Calculated properties

Within DFT (r2SCAN), tetragonal TiAgCu (I4mm) is found to have a cell volume V (6 atoms) of 90.34 Å³ and a volume per atom of 15.06 Å³. hexagonal ZrCuIn (P6_3mc) was studied in HSEsol, where its unit cell volume (6 atoms) equals 111.0 Å³. Within r2SCAN+D3(BJ), Y2AgO2 (I4/mmm) is found to have a volume of the unit cell of 179.4 Å³ and a number of formula units Z of 2. Within MACE-MPA-0 (machine-learned potential), Ir6PtNi (P-6m2) is found to have a unit cell volume of 114.2 Å³ and a number of atoms in the cell of 8. TiCu2Ga5 (I4/mmm) was studied in DFT (PBEsol), where its conventional cell volume (Z = 2) equals 229.2 Å³. Within DFT (r2SCAN), rhombohedral HfNb3C3Si (R3m) is found to have a cell volume (hexagonal axes) of 313.0 Å³ and a number of atoms in the cell of 24. Within SevenNet-0 (machine-learned potential), rhombohedral Li2HfWO6 (R3) is found to have a unit cell volume (hexagonal axes, 30 atoms) of 331.9 Å³. Within MS0, orthorhombic CdSnSTe (Pmm2) is found to have a unit cell volume of 111.2 Å³ and a number of atoms in the cell of 4. hexagonal Rh2GaBi (P6_3/mmc) was studied in DFT (r2SCAN), where its cell volume (8 atoms) equals 139.6 Å³. Within PET-OMat-S (machine-learned potential), trigonal VMn3Ga2C2 (P3m1) is found to have a unit cell volume of 90.87 Å³ and a number of atoms in the cell of 8. Within optB88-vdW, tetragonal Ta2Pb (I4/mmm) is found to have a unit cell volume of 121.1 Å³, a number of atoms in the cell of 6 and a volume per atom of 20.18 Å³. Within rigid-ion Morse (force field), Sc2Ti2O7 (C2/m) is found to have a unit cell volume of 290.7 Å³ and a number of atoms in the cell of 22. Within DFT (r2SCAN), monoclinic BaAgTe2 (P2_1/c) is found to have a unit-cell volume (Z = 4) of 520.8 Å³ and a volume per atom of 32.55 Å³. rhombohedral AlVO3 (R-3) was studied in r2SCAN+U, where its unit-cell volume (hexagonal axes) equals 280.2 Å³ and its number of formula units Z equals 6. Within DFT (r2SCAN), SrRhO3 (Pnma) is found to have a unit cell volume of 242.8 Å³ and a number of formula units Z of 4. Within HSE12, cubic Hf4GaO8 (F-43m) is found to have a unit-cell volume (52 atoms) of 782.5 Å³.